Crystal  Symmetry  System  Method  Remark  Result
Ag2HfF6  P-62m  interstitial Ag, in the growth that favours it most  r2SCAN with HSE06 band edges  -  E_form at the VBM (q = +2) 0.12 eV; E_form at the VBM (q = +1) -0.20 eV; E_form at the VBM (q = 0) 3.47 eV; E_form at the VBM (q = -1) 6.76 eV
Cu₃Y₃Sb₄  I-43d, No. 220  antimony self-interstitial (Sbᵢ), Δμ at the growth limit of lowest defect ΔHf  r2SCAN with HSE06 band edges  -  E_form at the VBM (q = +3) 3.08 eV; E_form at the VBM (q = +2) 2.92 eV; E_form at the VBM (q = +1) 2.91 eV; E_form at the VBM (q = 0) 3.53 eV
beta-Ga₂O₃  -  indium substituting for gallium (In_Ga), most favourable growth environment for this defect, position 4i, (x, y, z) = (0.34, 0, 0.19)  r2SCAN with HSE06 band edges  -  E_form at the VBM (q = 0) 0.41 eV
MgMoO₄·H₂O  P-1, No. 2  nitrogen substituting for oxygen (N_O), most favourable growth environment for this defect, position 2i, (x, y, z) = (0.41, 0.03, 0.22)  r2SCAN with HSE06 band edges  -  E_form at the VBM (q = 0) 4.04 eV; E_form at the VBM (q = -1) 6.35 eV
Au₂BaP₄  Fddd, No. 70  hydrogen at an interstitial site (Hᵢ), Δμ at the growth limit of lowest defect ΔHf  r2SCAN with HSE06 band edges  further charges may be stable  E_form at the VBM (q = +1) 0.76 eV; E_form at the VBM (q = -1) 2.10 eV
SnAg₂BaSe₄  I222, No. 23  silver antisite on the barium site (Ag_Ba), Δμ at the growth limit of lowest defect ΔHf  r2SCAN+rVV10 with HSE06 band edges  -  E_form at the VBM (q = 0) 0.39 eV; E_form at the VBM (q = -1) 0.42 eV; E_form at the VBM (q = -2) 1.54 eV
HfSnO4  Cmmm  interstitial Hf, in the growth that favours it most  r2SCAN with HSE06 band edges  further charges may be stable  E_form at the VBM (q = +4) -5.54 eV; E_form at the VBM (q = +3) -2.79 eV; E_form at the VBM (q = +2) -0.25 eV
Zr5Ti7O24  Pc  interstitial O, in the growth that favours it most  r2SCAN with HSE06 band edges  -  E_form at the VBM (q = +1) 1.50 eV; E_form at the VBM (q = 0) 2.64 eV; E_form at the VBM (q = -1) 5.22 eV
filled skutterudite Fe₄CeP₁₂  -  silicon substituting for phosphorus (Si_P), Δμ at the growth limit of lowest defect ΔHf  r2SCAN with HSE06 band edges  -  E_form at the VBM (q = 0) 1.26 eV; E_form at the VBM (q = -1) 1.27 eV
Al₂GaN₃  Cc, No. 9  magnesium substituting for aluminum (Mg_Al), 4a site (0, 0.25, 0.5), most favorable growth conditions for the defect  r2SCAN with HSE06 band edges  further charges may be stable  E_form at the VBM (q = 0) 2.20 eV; E_form at the VBM (q = -1) 3.26 eV
BaHgSe2  Pmc21  La on Ba's site, site 2a at 0 0.1 0, in the growth that favours it most  r2SCAN+rVV10 with HSE06 band edges  further charges may be stable  E_form at the VBM (q = +1) -1.07 eV; E_form at the VBM (q = 0) 0.47 eV
Zn3Mo2O9  P21/m  Ce on Zn's site, site 2a at 0 0 0, in the growth that favours it most  r2SCAN with HSE06 band edges  -  E_form at the VBM (q = +2) -3.15 eV; E_form at the VBM (q = +1) -0.97 eV
Ta₄Ag₂O₁₁  R-3c, No. 167  oxygen self-interstitial (Oᵢ), atomic chemical potentials pinned by the products of host decomposition  r2SCAN with HSE06 band edges  -  E_form at the VBM (q = 0) 2.13 eV; E_form at the VBM (q = -2) 5.08 eV
SnMg₂GeN₄  Pmn2₁, No. 31  germanium vacancy (V_Ge), atomic chemical potentials pinned by the products of host decomposition  r2SCAN with HSE06 band edges  -  E_form at the VBM (q = -2) 11.14 eV; E_form at the VBM (q = -3) 14.81 eV
Te₄O₉  R-3, No. 148  carbon substituting for oxygen (C_O), 18f site at (0.03, 0.77, 0.55), in equilibrium with the host's decomposition products  r2SCAN+rVV10 with HSE06 band edges  further charges may be stable  E_form at the VBM (q = +2) 2.73 eV; E_form at the VBM (q = +1) 5.06 eV; E_form at the VBM (q = 0) 7.46 eV
LaPS₄  I4₁/acd, No. 142  fluorine substituting for sulfur (F_S), 32g site at (0.1, 0.11, 0.0), under growth conditions most favorable to the defect  r2SCAN+rVV10 with HSE06 band edges  further charges may be stable  E_form at the VBM (q = +1) -0.29 eV; E_form at the VBM (q = 0) 1.61 eV; E_form at the VBM (q = -1) 3.34 eV
thortveitite-type In₂Si₂O₇  -  silicon self-interstitial (Siᵢ), Δμ at the growth limit of lowest defect ΔHf  r2SCAN with HSE06 band edges  further charges may be stable  E_form at the VBM (q = +4) -6.29 eV; E_form at the VBM (q = +3) -3.19 eV; E_form at the VBM (q = +1) 3.18 eV; E_form at the VBM (q = 0) 6.89 eV
In2Se3  Imm2  Cr on In's site, in the growth that favours it most  r2SCAN+rVV10 with HSE06 band edges  -  E_form at the VBM (q = +1) 1.30 eV; E_form at the VBM (q = 0) 1.45 eV; E_form at the VBM (q = -1) 2.24 eV; E_form at the VBM (q = -2) 4.08 eV
chalcopyrite AlAgSe₂  -  selenium vacancy (V_Se), Δμ at the growth limit of lowest defect ΔHf  r2SCAN with HSE06 band edges  -  E_form at the VBM (q = +2) 0.50 eV; E_form at the VBM (q = +1) 2.20 eV; E_form at the VBM (q = 0) 2.05 eV; E_form at the VBM (q = -1) 3.97 eV; E_form at the VBM (q = -2) 6.48 eV
BaMgC₂O₆  R-3, No. 148  nickel substituting for magnesium (Ni_Mg), Δμ at the growth limit of lowest defect ΔHf  r2SCAN with HSE06 band edges  -  E_form at the VBM (q = +1) -0.45 eV; E_form at the VBM (q = 0) 0.46 eV; E_form at the VBM (q = -1) 5.36 eV; E_form at the VBM (q = -2) 10.44 eV
Ga₂GeO₅  Cmcm, No. 63  gallium vacancy (V_Ga), Δμ at the growth limit of lowest defect ΔHf  r2SCAN with HSE06 band edges  -  E_form at the VBM (q = +3) 0.51 eV; E_form at the VBM (q = +2) 2.19 eV; E_form at the VBM (q = +1) 3.58 eV; E_form at the VBM (q = 0) 5.10 eV; E_form at the VBM (q = -2) 8.65 eV; E_form at the VBM (q = -3) 11.41 eV
Ba4Ti3O10  Fmm2  C on O's site, site 8d at 0.24 0 0.27, in the growth that favours it most  r2SCAN with HSE06 band edges  further charges may be stable  E_form at the VBM (q = 0) 3.91 eV; E_form at the VBM (q = -1) 6.67 eV
Bi₃B₅O₁₂  Pnma, No. 62  nitrogen substituting for oxygen (N_O), 4c position, (x, y, z) = (0.28, 0.25, 0.55), growth chemical potentials minimizing the defect's E_form  r2SCAN+rVV10 with HSE06 band edges  -  E_form at the VBM (q = +3) 0.64 eV; E_form at the VBM (q = +2) 0.81 eV; E_form at the VBM (q = +1) 2.07 eV; E_form at the VBM (q = 0) 3.47 eV; E_form at the VBM (q = -1) 4.79 eV
Y2MoO3(SeO3)3  P-1  Y on Mo's site, in the growth that favours it most  r2SCAN with HSE06 band edges  further charges may be stable  E_form at the VBM (q = +3) 2.77 eV; E_form at the VBM (q = +2) 2.27 eV; E_form at the VBM (q = +1) 4.35 eV; E_form at the VBM (q = 0) 5.81 eV; E_form at the VBM (q = -1) 7.11 eV; E_form at the VBM (q = -3) 12.81 eV